Computed values

r2SCAN predicts that Ir2Ca2Ge (C2/c) has a colour CIELAB (L*) of 71, a colour CIELAB (a*) of -3, a colour CIELAB (b*) of -1 and a colour CIELAB (C*) of 3. rVV10 gives C6Cl2N4S2 (P2_1/c) (at 2 GPa) an electron effective mass of 1.46 electron masses. r2SCAN gives Cu3Zr2Sc (Cmmm) a resistivity times mean free path along worst axis of 17.4 ×10⁻¹⁶ Ω m² and a spin polarisation of current of -31 %. r2SCAN gives Al3AgNiRh (Amm2) a density of states within about 0.2 eV of the Fermi level of 0.343 states/eV per atom. r2SCAN predicts that VNa3S4 (P-42_1c) has an energy above hull of 0.0 meV/atom, a cohesive energy of 3.71 eV/atom and a density of 2.29 g/cm³. r2SCAN gives YCa2 (Cmcm) an elastic constant (C44) of 13.1 GPa, an elastic constant (C55) of 13.6 GPa and an elastic constant (C66) of 8.8 GPa. r2SCAN+rVV10 predicts that GaSe (P6_3/mmc) has a layer thickness between outermost nuclei of 4.75 Å, a layer strain when freed of 0.0 %, a layer spacing in the crystal of 8.06 Å and a shortest contact between layers of 3.96 Å. r2SCAN+rVV10 gives the (111) Na2Te surface (Fm-3m) (Na termination above Te, from the bulk band edges) a surface electron affinity of 1.6 eV. r2SCAN predicts that ordered AgGaSe0.5S1.5 (C2) has a nearest neighbours (Ga–S) of 2.29 Å, a nearest neighbours (Ga–Se) of 2.40 Å and a nearest neighbours (Ag–S) of 2.55 Å. r2SCAN+U gives MnCuLiCl4 (Imma) a mean Bader charge (Li) of 0.91 e, a mean Bader charge (Cu) of 0.68 e, a mean Bader charge (Mn) of 1.45 e and a mean Bader charge (Cl) of -0.76 e. HSE06 predicts that MnGa4CuSe8 (R3m) has a volume of 22 Å³ per atom. r2SCAN+D3(BJ) gives AsSBr (P6_3mc) a lowest optical phonon at the zone centre (negative if imaginary) of 21.81 cm⁻¹. HSE06 + SOC gives SiTe (Cmc2_1) a undoped Seebeck coefficient (600 K) of -372 μV/K and a undoped Seebeck coefficient (900 K) of -252 μV/K. r2SCAN gives IrTeSe2 (P1) a mean Bader charge (Ir) of 0.00 e, a mean Bader charge (Te) of 0.33 e and a mean Bader charge (Se) of -0.17 e. r2SCAN predicts that Co7Ir3 (C2/m) has a states at Fermi level with spin-orbit coupling of 0.82 per eV per atom and a cohesive energy with spin-orbit coupling of 5.12 eV/atom. r2SCAN gives Au3Ni8Zr (R3m) a sizes of spin moments (with spin-orbit coupling, Ni) of 0.42 μB and a net spin moment (with spin-orbit coupling) of 2.93 μB per formula unit.